DFT results

Within MACE-MPA-0 (machine-learned potential), Pt5NiGe3Si (Amm2) is found to have a unit cell volume (20 atoms) of 313.3 Å³. CrTi2Si6 (C222) was studied in MACE-MPA-0 (machine-learned potential), where its conventional cell volume (Z = 2) equals 238.5 Å³. AuSbTe2 (R3m) was studied in PET-OMAD-S (machine-learned potential), where its cell volume (hexagonal axes, 12 atoms) equals 316.2 Å³. Within PBEsol, ZrSnS2 (P63/mmc) is found to have a cell volume V (8 atoms) of 183.4 Å³ and a volume per atom of 22.92 Å³. Within PBEsol, wurtzite LiBr is found to have a volume of the conventional unit cell (Z = 2) of 97.92 Å³. Cd2Cu2O5 (R-3m) was studied in r2SCAN, where its unit cell volume (hexagonal axes, 27 atoms) equals 320.8 Å³. LiSr2O2Br (R-3m) was studied in r2SCAN+D4, where its unit cell volume (hexagonal axes, Z = 3) equals 393.4 Å³. Within PBEsol, ordered Rb0.8Na0.2I (Immm) is found to have a volume of the unit cell of 908.4 Å³ and a number of atoms in the cell of 20.